Calculated properties

- WRu₃ in P4/mmm: DFT-PBEsol lowest zone-center optical phonon frequency (negative if imaginary) 104.7 1/cm, basal-plane resistivity due to electron-phonon scattering at 300 K 14.51 μΩ cm, ρc (phonon-limited, 300 K) 22.19 μΩ cm, EPC constant λ 0.758, mean free path of electrons at 300 K 4.360 nm
- Cd₂Zn₂TeSe₃ in C2, Cd-site Ag: the study of a defect (r2SCAN+rVV10, along one configuration coordinate) defect luminescence FWHM at 300 K 0.21 eV, Huang-Rhys factor of the defect 7.8
- Na₂₁Ba₁₄CaN₆ in C2/m: DFT (r2SCAN) formation enthalpy -0.30 eV per atom
- La₃B₄ in Immm, (100) surface plane, 7.9 Å thin film: hybrid DFT (HSE06) electronic DOS in a window of about ±0.2 eV centered on the Fermi energy 0.444 states/eV per atom